Si2CGe (Cm) / r²SCAN / cell volume V (24 atoms) 351.3 Å³
Hg8S3Se4Te (P4/mmm) / GGA-PBEsol / cell volume V 362.2 Å³ / number of formula units Z 1
ZrTaC2 (R-3m) / GGA-PBE / cell volume V (hexagonal axes) 144.6 Å³ / number of atoms in the cell 12
TaNbCrFe (P4mm) / PET-OMat-S (machine-learned potential) / cell volume V (4 atoms) 58.32 Å³
Sr2Zn3Ga4Pb (P-4m2) / PET-MAD-S 1.6 (machine-learned potential) / cell volume V 219.2 Å³ / number of formula units Z 1
GdPt (Pnma) / RPBE / cell volume V 189.0 Å³ / number of atoms in the cell 8 / volume per atom 23.62 Å³
SiGeO4 (I4_1md) / r²SCAN / cell volume V 205.0 Å³ / number of formula units Z 4
Ga(CO3)F (Pnma) / r²SCAN+rVV10 / cell volume V 262.1 Å³ / number of atoms in the cell 24
Au6CdZrSe6 (R3) / GGA-PBEsol / cell volume V (hexagonal axes, 42 atoms) 1018 Å³
CSi5 (P3m1) / GGA-PBE / cell volume V (6 atoms) 101.9 Å³
Hg4SSe3 (Cm) / Stillinger-Weber (force field) / cell volume V 437.5 Å³ / number of atoms in the cell 16
Ga2AlP3 (P3m1) / PET-MAD-S 1.6 (machine-learned potential) / cell volume V (6 atoms) 122.0 Å³ / volume per atom 20.33 Å³
FeCo4 (I4/m) / MEAM (force field) / cell volume V (Z = 2) 112.7 Å³ / volume per atom 11.27 Å³
Bi2As (P-3m1) / vdW-DF3-opt2 / cell volume V (6 atoms) 195.6 Å³
Li2Sm2Si3 (Cmcm) / r²SCAN / cell volume V 538.7 Å³ / number of formula units Z 4 / volume per atom 19.24 Å³
SnPtSe4 (C2/m) / optB88-vdW / cell volume V 299.1 Å³ / number of formula units Z 2 / volume per atom 24.93 Å³
La2ScZn3 (P6_3/mmc) / r²SCAN / cell volume V (12 atoms) 275.6 Å³
LaTh3N4 (Cmmm) / r²SCAN / cell volume V 281.0 Å³ / number of atoms in the cell 16
GeSi11C12 (Pm) / HSE06+D3 / cell volume V (Z = 1) 244.3 Å³
cadmium orthostannate (C2/m) / GGA-PBEsol / cell volume V 187.3 Å³ / number of atoms in the cell 14 / volume per atom 13.38 Å³
witherite (barium carbonate) / GGA-PBE / cell volume V 315.4 Å³ / number of formula units Z 4
aluminium (P6/mmm) / GGA-PBEsol / cell volume V (1 atom) 18.40 Å³
Pd4In3Sn3 (P2/c) / r²SCAN / cell volume V 411.2 Å³ / number of formula units Z 2 / volume per atom 20.56 Å³
Ba4PtS3 (Pm-3m) / r²SCAN / cell volume V (Z = 1) 263.9 Å³